Calculated properties

Within DFT (r2SCAN), CuAuF6 (P21/c) (at 300 K) is found to have a lattice thermal conductivity κL in the a direction of 4.5 W/mK, a phonon thermal conductivity along b of 5.1 W/mK and a phonon thermal conductivity parallel to c of 4.6 W/mK.